Calculated properties

1. Bi2Pb5O4F8 (I4/mmm): DFT (r2SCAN) electronic permittivity 4.30
2. MgFrF3 (Pm-3m): hybrid DFT (HSE06) electronic permittivity 2.45, lowest optical vibration at Γ 138 cm⁻¹, highest vibration at Γ, with the longitudinal shift 408 cm⁻¹
3. AlLuF6 (Pca21): DFT (r2SCAN) electronic permittivity 2.03, lowest optical vibration at Γ 33 cm⁻¹, highest vibration at Γ, with the longitudinal shift 847 cm⁻¹
4. V2UO8 (C2/m): DFT (r2SCAN) electronic permittivity 6.33
5. Mg2CaN2 (P-3m1): DFT (r2SCAN) electronic permittivity 5.18, lowest optical vibration 187 cm⁻¹, highest vibration at Γ, with the longitudinal shift 651 cm⁻¹
6. Pb3I2Cl4 (R-3m): DFT (r2SCAN) electronic permittivity 4.76
7. BiNaSe2 (R-3m): DFT (r2SCAN) electronic permittivity 9.19, lowest optical vibration at Γ 65 cm⁻¹, highest vibration at Γ, with the longitudinal shift 200 cm⁻¹, mean frequency of the polar vibrations 69 cm⁻¹
8. O2-LiCoO2 (P63mc): r2SCAN+U electronic permittivity 5.29, lowest optical vibration 65 cm⁻¹, highest vibration at Γ, with the longitudinal shift 715 cm⁻¹, frequency of Li in step with its own copies 370 cm⁻¹